Computed values

DFT (r2SCAN) run on V3Cr5 in P4/mmm finished: E_form = 0.03 eV atom⁻¹
DFT (r2SCAN) run on Cs₂ZrMoO₆ in Fm3̄m finished: E_form = -2.41 eV atom⁻¹
DFT (LDA) run on Cd6SeSTe4 in C2 (remark: doubtful: this method may have relaxed the cell to another structure than the given one) finished: E_form = -0.32 eV atom⁻¹
DFT (r2SCAN) run on Pt5Au in C2/m finished: E_form = 0.04 eV atom⁻¹
r2SCAN+rVV10 run on Ag₅GaTe₆ in C2/m finished: E_form = -0.07 eV atom⁻¹
DFT (r2SCAN) run on BaZr(BO3)2 in R-3c finished: E_form = -3.18 eV atom⁻¹
r2SCAN+U run on Cs₂NpO₂Br₄ in C2/m finished: E_form = -2.13 eV atom⁻¹
DFT-PBEsol run on ZnCuSi₂O₆ in R3 finished: E_form = -2.05 eV atom⁻¹